cubic LaY3Po4 in Pm-3m, cubic by DFT (PBEsol) (remark: doubtful: the cell and its end members may not have kept one structure) => energy of mixing from LaPo and YPo in the Fm-3m structure 20.21 meV/atom